Computed values

We ran BLYP on 1T-CrTe2 (P-3m1) and found that its unit-cell volume (3 atoms) is 90.66 Å³ and its volume per atom is 30.22 Å³.
We ran r²SCAN+rVV10 on Ba4In2Te2S5 (P4/mbm) and found that its unit-cell volume is 773.5 Å³ and its number of formula units Z is 2.
We ran r²SCAN on Ta3Al (Cmcm) and found that its unit-cell volume (Z = 4) is 277.4 Å³.
When Sr2AlSbO5 (Pca21) is calculated with r²SCAN, the unit-cell volume is 576.7 Å³, the number of atoms in the cell is 36 and the volume per atom is 16.02 Å³.
We ran r²SCAN on ordered InP0.6Sb0.4 (Cm) and found that its unit-cell volume is 584.1 Å³ and its number of atoms in the cell is 20.
When NaYbSe2 (R-3m) is calculated with r²SCAN, the unit-cell volume (hexagonal axes, Z = 3) is 294.4 Å³.
When AgAl2 (I4/mcm) is calculated with r²SCAN, the unit-cell volume (12 atoms) is 208.2 Å³ and the volume per atom is 17.35 Å³.
When Mg3Al2O6 (R3m) is calculated with rigid-ion Morse (force field), the unit-cell volume (hexagonal axes) is 345.6 Å³, the number of formula units Z is 3 and the volume per atom is 10.47 Å³.
We ran GGA-PBE on HgSO4 (Pmn21) and found that its unit-cell volume (12 atoms) is 164.3 Å³.
When PtAu (Pmmn) is calculated with LDA, the unit-cell volume (4 atoms) is 63.13 Å³.
When calcite-type FeCO3 is calculated with AM05, the unit-cell volume (hexagonal axes) is 284.1 Å³ and the number of formula units Z is 6.
We ran GGA-PBEsol on BaPb2F6 (Immm) and found that its unit-cell volume is 320.4 Å³ and its number of formula units Z is 2.
When Ge4SSeTe2 (R3m) is calculated with PET-OMat-S (machine-learned potential), the unit-cell volume (hexagonal axes) is 696.9 Å³ and the number of formula units Z is 3.
We ran GGA-PBEsol on Sr3Ca (Pm-3m) and found that its unit-cell volume is 195.7 Å³ and its number of formula units Z is 1.
When RuSi (P4/nmm) is calculated with GGA-PBE, the unit-cell volume (4 atoms) is 53.64 Å³ and the volume per atom is 13.41 Å³.
We ran GGA-PBEsol on MnNi2Ga3 (P4/mmm) and found that its unit-cell volume (6 atoms) is 72.67 Å³.